Computed values

We ran r2SCAN+rVV10 with HSE06 band edges on Sc-site Hf (HfSc) in ScI3 in R-3 (remark: further charges may be stable) and found that its unpaired electrons (charge +1) is 0.00 and its unpaired electrons (charge 0) is 1.
We ran r2SCAN with HSE06 band edges on In-site Co (CoIn) in In3AlO6 in R-3 (remark: further charges may be stable) and found that its unpaired electrons (charge +2) is 2, its unpaired electrons (charge 0) is 4 and its unpaired electrons (charge -1) is 3.
When interstitial Mo (Mo_i) in cubic diamond (C) is calculated with r2SCAN with HSE06 band edges, the unpaired electrons (charge +2) is 0.00, the unpaired electrons (charge +1) is 1, the unpaired electrons (charge 0) is 0.00, the unpaired electrons (charge -1) is 1 and the unpaired electrons (charge -2) is 0.00.
When a vacancy on the Ge sublattice (VGe) in skutterudite Ge3Ir2S3 (18f (0.02, 0.18, 0.34)) is calculated with r2SCAN with HSE06 band edges, the unpaired electrons (charge 0) is 0.00, the unpaired electrons (charge -1) is 1 and the unpaired electrons (charge -3) is 1.
When a vacancy on the As sublattice (VAs) in K3AlAs2 in P-1 (atomic position 2i: 0.13, 0.91, 0.54) is calculated with r2SCAN+rVV10 with HSE06 band edges (remark: further charges may be stable), the unpaired electrons (charge +3) is 0.00, the unpaired electrons (charge +2) is 1 and the unpaired electrons (charge +1) is 0.00.
We ran r2SCAN with HSE06 band edges on a vacancy on the Ti sublattice (VTi) in MgAl2TiO6 in R3 and found that its unpaired electrons (charge -3) is 1 and its unpaired electrons (charge -4) is 0.00.
When a vacancy on the Sn sublattice (VSn) in Sr6SnO8 in Fm-3m is calculated with r2SCAN with HSE06 band edges, the unpaired electrons (charge -4) is 0.00.
We ran r2SCAN+rVV10 with HSE06 band edges on Ge-site Cr (CrGe) in BaAg2GeSe4 in I222 and found that its unpaired electrons (charge 0) is 2, its unpaired electrons (charge -1) is 3 and its unpaired electrons (charge -2) is 4.
When P-site O (OP) in Ga3AlP4 in I-42m is calculated with r2SCAN with HSE06 band edges, the unpaired electrons (charge +1) is 0.00, the unpaired electrons (charge 0) is 1 and the unpaired electrons (charge -1) is 0.00.
We ran r2SCAN+rVV10 with HSE06 band edges on S-site N (NS) in MgCd4S5 in R3m (at (0, 0, 0.35), Wyckoff 3a) (remark: further charges may be stable) and found that its unpaired electrons (charge +2) is 1, its unpaired electrons (charge 0) is 1 and its unpaired electrons (charge -1) is 0.00.
We ran r2SCAN with HSE06 band edges on Zr-site Cr (CrZr) in Bi2ZnZrO6 in R3 and found that its unpaired electrons (charge +2) is 0.00, its unpaired electrons (charge +1) is 1, its unpaired electrons (charge 0) is 2, its unpaired electrons (charge -1) is 3 and its unpaired electrons (charge -4) is 4.
When C on P's site in Cu4SiP8 in I41/a (site 16f at 0.15 0.48 0.1) is calculated with r2SCAN with HSE06 band edges, the unpaired electrons (charge 0) is 1 and the unpaired electrons (charge -1) is 0.00.
We ran r2SCAN with HSE06 band edges on Re-site Mo (MoRe) in Li5ReO6 in C2/m and found that its unpaired electrons (charge +3) is 0.00, its unpaired electrons (charge +1) is 0.00, its unpaired electrons (charge 0) is 1 and its unpaired electrons (charge -1) is 0.00.
When O-site N (NO) in cubic BaZrO3 in Pm-3m is calculated with r2SCAN with HSE06 band edges, the unpaired electrons (charge +3) is 2, the unpaired electrons (charge +2) is 1, the unpaired electrons (charge +1) is 0.00, the unpaired electrons (charge 0) is 1 and the unpaired electrons (charge -1) is 0.00.
We ran r2SCAN with HSE06 band edges on a vacancy on the Nb sublattice (VNb) in Sc11Nb3O24 in P1 (at (0.39, 0.68, 0.84), Wyckoff 1a) and found that its unpaired electrons (charge +3) is 2, its unpaired electrons (charge +1) is 0.00, its unpaired electrons (charge 0) is 1, its unpaired electrons (charge -1) is 0.00 and its unpaired electrons (charge -5) is 0.00.
We ran r2SCAN with HSE06 band edges on K-site Ba (BaK) in KTP-type KGeO(PO4) (at (0.11, 0.19, 0), Wyckoff 4a) and found that its unpaired electrons (charge +1) is 0.00, its unpaired electrons (charge 0) is 1 and its unpaired electrons (charge -1) is 0.00.